Tl2NdPmSe4 [P2/m] by r2SCAN+rVV10 => cell volume 241.3 Å³, number of formula units Z 1, volume per atom 30.16 Å³